r²SCAN+U run on Er2Co(SO4)2(TeO3)2 [P-1] finished: Co local moment (4f moments not included) = 2.61 μ_B
r2SCAN run on NdCo9Ga4 [I4/mcm] finished: Nd local moment (4f moments not included) = -0.09 μ_B, Ga local moment (4f moments not included) = -0.05 μ_B